First-principles data

NaCaAlSi2O7 in Cmm2
functional: DFT (r2SCAN)
energy separation ΔE to the next valence band: 0.02 eV

SiGe in #187, biaxially strained by -0.5% in the (0001) plane
functional: DFT (r2SCAN)
ε_⊥ (normal to the (0001) plane): 0.129 %

Ba2Zn2SbAsF2 in #99, at T = 300 K
functional: DFT (r2SCAN)
remark: These force constants put the top of the spectrum at 286 cm⁻¹, where frozen waves give 309, so the fit is doubtful
κ_ph: 3.0 W/mK
lattice thermal conductivity without isotope scattering: 3.0 W/mK
lattice thermal conductivity κ_L for 100 nm grains: 2.2 W/mK
lattice component of thermal diffusivity: 1.7 mm²/s
constant-volume heat capacity: 1.74 MJ/(m³ K)
heat-capacity-weighted relative anharmonic linewidth (% of phonon frequency): 3.1

LTON (LaTiO2N) in #24
functional: DFT (r2SCAN)
E_f: -2.99 eV/atom

K2AgH3 in #64
functional: DFT (r2SCAN)
theoretical bandgap: 3.13 eV

Sr2ZnP2 in #36, mobile holes (h⁺)
functional: HSE06+SOC
thermopower at 600 K for a doping level of 1e+18 cm⁻³: 544 uV/K
thermopower at 600 K for a doping level of 1e+19 cm⁻³: 349 uV/K
thermopower at 600 K for a doping level of 1e+20 cm⁻³: 182 uV/K
thermopower at 600 K for a doping level of 1e+21 cm⁻³: 79 uV/K

Ga3PNSb in #156
functional: PBEsol+D3(BJ)
remark: doubtful
DOS within ~0.2 eV of E_F: 0.175 states/eV per atom

altaite (lead monotelluride)
functional: vdW-DF2
a-axis lattice constant: 6.794 Å
measured: a = 6.452 Å (cubic, 298 K)

In6TeO12 in #148
functional: a fit to the RPA's screening (on r2SCAN's bands)
inverse screening length: 1.42 Å⁻¹

KNpH2Br8 in #2, Mössbauer signal from 237Np nuclei
functional: r2SCAN+rVV10
Np Mössbauer shift δ (w.r.t. NpAl2): -19 mm/s

Sc4Hf2Al3N3 in #15
functional: DFT (r2SCAN)
orbital-resolved DOS at E_F for Sc 3d (eV⁻¹ per Sc atom): 0.51
orbital-resolved DOS at E_F for Hf 5d (eV⁻¹ per Hf atom): 0.58
orbital-resolved DOS at E_F for Al 3p (eV⁻¹ per Al atom): 0.19
orbital-resolved DOS at E_F for N 2p (eV⁻¹ per N atom): 0.040

Sc3CoPt2 in #65
functional: DFT (r2SCAN)
DOS at E_F: 0.42 per eV per atom

LaPt2Al3 in C2/m
functional: DFT (r2SCAN)
ρλ product along the least favorable axis: 29.4 ×10⁻¹⁶ Ω m²

C6H18O8P2Zn in #15
functional: r2SCAN+rVV10
P 3p orbital occupancy per atom: 1.3
normalized first moment of the occupied P 3p projected density of states about the VBM: -4.94 eV
O 2p orbital occupancy per atom: 5.1
normalized first moment of the occupied O 2p projected density of states about the VBM: -2.89 eV

a-FeHfB (atomic ratio Fe:Hf:B = 66:16:18)
functional: DFT (r2SCAN)
remark: a learned potential made the glass
vibrational specific heat (harmonic, T = 100 K): 0.182 J/g·K
vibrational specific heat (harmonic, T = 150 K): 0.246 J/g·K
vibrational specific heat (harmonic, T = 200 K): 0.284 J/g·K
vibrational specific heat (harmonic, T = 250 K): 0.308 J/g·K
vibrational specific heat (harmonic, T = 300 K): 0.323 J/g·K
vibrational specific heat (harmonic, T = 400 K): 0.342 J/g·K

BaZnCl4 in #60
functional: r2SCAN+rVV10
root mean square displacement (RMSD) of Ba along the crystallographic a axis at 298 K: 0.137 Å
root mean square displacement (RMSD) of Ba along the crystallographic b axis at 298 K: 0.118 Å
298 K rms displacement ⟨u_c²⟩^(1/2) of barium atoms: 0.136 Å
root mean square displacement (RMSD) of Zn along the crystallographic a axis at 298 K: 0.128 Å
root mean square displacement (RMSD) of Zn along the crystallographic b axis at 298 K: 0.140 Å
298 K rms displacement ⟨u_c²⟩^(1/2) of zinc atoms: 0.148 Å